{"formula": "ordered Ga₀.₂₅Al₀.₇₅N", "sg": "Cm, monoclinic", "case": "neutral N vacancy, 2a position, fractional coordinates 0.44, 0, 0.76, nitrogen-rich environment", "xc": "r²SCAN", "unrelaxed formation energy [eV]": 5.48, "change of net moment [μB]": 1}
{"formula": "LaPd", "sg": "Cmcm", "case": "neutral La vacancy, La-rich", "xc": "r²SCAN", "unrelaxed formation energy [eV]": 3.05, "change of net moment [μB]": 0.0}
{"formula": "Mn₃GeC", "sg": "I4/mcm, tetragonal", "case": "neutral Ge vacancy, Ge-rich growth conditions", "xc": "r²SCAN", "unrelaxed formation energy [eV]": 2.08, "change of net moment [μB]": 1.4}
{"formula": "bixbyite yttrium oxide", "case": "neutral Y vacancy, Wyckoff 24d, x = 0.28, y = 0, z = 0.25, yttrium-rich growth", "xc": "r²SCAN", "unrelaxed formation energy [eV]": 15.70, "change of net moment [μB]": 1}